When Ag2HgSiTe4 in I-42m (temperature: 300) is calculated with Boltzmann equation in PET-MAD, on a structure that the potential relaxed and DFT didn't, the mean lattice thermal conductivity κ_L at 300 K (BTE, machine learning potential) is 0.85 W m-1 K-1, the κ_L along the highest-κ_L direction (BTE, MLIP, 300 K) is 0.91 W m-1 K-1, the lowest directional lattice thermal conductivity at 300 K from the Boltzmann transport equation with a machine-learning interatomic potential is 0.82 W m-1 K-1, the max-to-min anisotropy ratio of the phonon thermal conductivity at 300 K from BTE calculations with a machine-learned force field is 1.12, the average lattice thermal conductivity without isotope scattering at 300 K from the Boltzmann transport equation with a machine-learned interatomic potential is 0.86 W m-1 K-1 and the mean ratio of phonon linewidth to phonon frequency at 300 K from the Boltzmann equation with MLIP force constants is 5.01 %.
We ran Boltzmann equation in PET-MAD, on a structure that the potential relaxed and DFT didn't on CuAu2O4 (copper gold oxide) in I4_1/a (temperature: 300) and found that its mean lattice thermal conductivity κ_L at 300 K (BTE, machine learning potential) is 20.28 W m-1 K-1, its κ_L along the highest-κ_L direction (BTE, MLIP, 300 K) is 20.97 W m-1 K-1, its lowest directional lattice thermal conductivity at 300 K from the Boltzmann transport equation with a machine-learning interatomic potential is 18.89 W m-1 K-1, its max-to-min anisotropy ratio of the phonon thermal conductivity at 300 K from BTE calculations with a machine-learned force field is 1.11, its average lattice thermal conductivity without isotope scattering at 300 K from the Boltzmann transport equation with a machine-learned interatomic potential is 20.49 W m-1 K-1 and its mean ratio of phonon linewidth to phonon frequency at 300 K from the Boltzmann equation with MLIP force constants is 0.68 %.
We ran Boltzmann equation in PET-OMat, on a structure that the potential relaxed and DFT didn't on SrSnO3 (strontium tin oxide) in Pnma (temperature: 300) and found that its mean lattice thermal conductivity κ_L at 300 K (BTE, machine learning potential) is 4.01 W m-1 K-1, its κ_L along the highest-κ_L direction (BTE, MLIP, 300 K) is 4.46 W m-1 K-1, its lowest directional lattice thermal conductivity at 300 K from the Boltzmann transport equation with a machine-learning interatomic potential is 3.78 W m-1 K-1, its max-to-min anisotropy ratio of the phonon thermal conductivity at 300 K from BTE calculations with a machine-learned force field is 1.18, its average lattice thermal conductivity without isotope scattering at 300 K from the Boltzmann transport equation with a machine-learned interatomic potential is 4.03 W m-1 K-1 and its mean ratio of phonon linewidth to phonon frequency at 300 K from the Boltzmann equation with MLIP force constants is 2.99 %.
We ran Boltzmann equation in PET-MAD, on a structure that the potential relaxed and DFT didn't on MgGeN2 in Pna2_1 (temperature: 300) and found that its mean lattice thermal conductivity κ_L at 300 K (BTE, machine learning potential) is 63.47 W m-1 K-1, its κ_L along the highest-κ_L direction (BTE, MLIP, 300 K) is 68.07 W m-1 K-1, its lowest directional lattice thermal conductivity at 300 K from the Boltzmann transport equation with a machine-learning interatomic potential is 60.34 W m-1 K-1, its max-to-min anisotropy ratio of the phonon thermal conductivity at 300 K from BTE calculations with a machine-learned force field is 1.13, its average lattice thermal conductivity without isotope scattering at 300 K from the Boltzmann transport equation with a machine-learned interatomic potential is 69.81 W m-1 K-1 and its mean ratio of phonon linewidth to phonon frequency at 300 K from the Boltzmann equation with MLIP force constants is 0.41 %.
When Li2Mg2V3F12 (lithium magnesium vanadium fluoride) in C2/m (temperature: 300) is calculated with Boltzmann equation in PET-OMat, on a structure that the potential relaxed and DFT didn't, the mean lattice thermal conductivity κ_L at 300 K (BTE, machine learning potential) is 7.50 W m-1 K-1, the average lattice thermal conductivity without isotope scattering at 300 K from the Boltzmann transport equation with a machine-learned interatomic potential is 7.52 W m-1 K-1, the mean ratio of phonon linewidth to phonon frequency at 300 K from the Boltzmann equation with MLIP force constants is 2.33 %, the fractional contribution of the wave-like channel to κ_ph at T = 300 K from the BTE using a machine-learning potential (MLP) is 8.60 %, the relative weight of the four-phonon channel in the scattering of phonons that carry heat, from MLIP-based Boltzmann transport at 300 K is 11.6 % and the κ-weighted median phonon MFP (MLIP, BTE, 300 K) is 15.6 nm.
We ran Boltzmann equation in PET-MAD, on a structure that the potential relaxed and DFT didn't on Cs3TlSb2 (cesium thallium antimonide) in Ibam (temperature: 300) and found that its mean lattice thermal conductivity κ_L at 300 K (BTE, machine learning potential) is 0.31 W m-1 K-1, its κ_L along the highest-κ_L direction (BTE, MLIP, 300 K) is 0.39 W m-1 K-1, its lowest directional lattice thermal conductivity at 300 K from the Boltzmann transport equation with a machine-learning interatomic potential is 0.23 W m-1 K-1, its max-to-min anisotropy ratio of the phonon thermal conductivity at 300 K from BTE calculations with a machine-learned force field is 1.68, its average lattice thermal conductivity without isotope scattering at 300 K from the Boltzmann transport equation with a machine-learned interatomic potential is 0.31 W m-1 K-1 and its mean ratio of phonon linewidth to phonon frequency at 300 K from the Boltzmann equation with MLIP force constants is 4.80 %.
We ran Boltzmann equation in PET-OMat, on a structure that the potential relaxed and DFT didn't on Dy2O2S in P63/mmc (temperature: 300) and found that its mean lattice thermal conductivity κ_L at 300 K (BTE, machine learning potential) is 12.17 W m-1 K-1, its κ_L along the highest-κ_L direction (BTE, MLIP, 300 K) is 14.19 W m-1 K-1, its lowest directional lattice thermal conductivity at 300 K from the Boltzmann transport equation with a machine-learning interatomic potential is 8.11 W m-1 K-1, its max-to-min anisotropy ratio of the phonon thermal conductivity at 300 K from BTE calculations with a machine-learned force field is 1.75, its average lattice thermal conductivity without isotope scattering at 300 K from the Boltzmann transport equation with a machine-learned interatomic potential is 12.30 W m-1 K-1 and its mean ratio of phonon linewidth to phonon frequency at 300 K from the Boltzmann equation with MLIP force constants is 1.20 %.